Simulation summary

Compound & Space group & experiment & Functional & Result \\
\hline
MgSrP$_3$O$_2$N$_5$ & No. 14 & - & r2SCAN meta-GGA & shear modulus 65.8 GPa; Young's modulus 165 GPa; Poisson ratio 0.25; density 3.61 g/cm³; hydrostatic bulk modulus 105 GPa; universal anisotropy index 0.96 \\
RuTeSe & No. 198 & - & r2SCAN+rVV10 & shear modulus 93 GPa; Young's modulus 227 GPa \\
Ba3Ag2S4 & C2/m & - & r2SCAN+rVV10 & shear modulus 24 GPa; Young's modulus 63 GPa \\
NiGeF6 & R-3 & - & r2SCAN+U & shear modulus 41 GPa; Young's modulus 92 GPa \\
rutile (titania) & - & shear modulus = 112.44 GPa (rutile, single crystal, 298 K, Hill average from single-crystal constants, ultrasonic pulse), Young's modulus = 283 GPa (rutile, ceramic) & r2SCAN+U & shear modulus 121 GPa; Young's modulus 310 GPa \\
La2NiO4 & I4/mmm & - & r2SCAN meta-GGA & shear modulus 77 GPa; Young's modulus 200 GPa \\
CsBa$_2$Ta$_2$O$_9$B & No. 113 & - & r2SCAN meta-GGA & shear modulus 43 GPa; Young's modulus 110 GPa \\
Ca2Mg2As2Se & R-3m & - & r2SCAN meta-GGA & shear modulus 38 GPa; Young's modulus 93 GPa \\
Ir$_7$Rh$_2$ & No. 162 & - & r2SCAN meta-GGA & shear modulus 224 GPa; Young's modulus 556 GPa; Poisson ratio 0.24; density 20.3 g/cm³; hydrostatic bulk modulus 358 GPa; universal anisotropy index 0.19 \\
BiAu$_2$Rb$_4$Sb & No. 38 & - & r2SCAN+rVV10 & shear modulus 6.5 GPa; Young's modulus 17.4 GPa; Poisson ratio 0.34; density 5.93 g/cm³; hydrostatic bulk modulus 16.6 GPa; universal anisotropy index 3.5 \\
Sr$_4$Sb$_2$S & No. 64 & - & r2SCAN+rVV10 & shear modulus 19.3 GPa; Young's modulus 48.9 GPa; Poisson ratio 0.27; density 4.08 g/cm³; hydrostatic bulk modulus 34.8 GPa; universal anisotropy index 0.60 \\
Mo$_2$NaK$_3$O$_8$ & No. 15 & - & r2SCAN meta-GGA & shear modulus 17.4 GPa; Young's modulus 44.0 GPa; Poisson ratio 0.26; density 3.22 g/cm³; hydrostatic bulk modulus 29.7 GPa; universal anisotropy index 0.79 \\